[the study of a defect in HSE06 (with r2SCAN's lattice and size correction)] La2GaN3 (C2/c), Cu on La's site: HSE06 donor ionization energy = 1.76 eV, acceptor transition level of the defect above the valence band maximum (HSE06) = 0.87 eV, deepest defect transition level measured from the nearer of the VBM and CBM (HSE06) = 0.87 eV
[the study of a defect in HSE06 (with r2SCAN+rVV10's lattice and size correction)] Al₂Te₃ (dialuminum tritelluride) (#9), substitutional Sb on the Te site (SbTe): HSE06 donor ionization energy = 1.53 eV, acceptor transition level of the defect above the valence band maximum (HSE06) = 1.21 eV, deepest defect transition level measured from the nearer of the VBM and CBM (HSE06) = 0.90 eV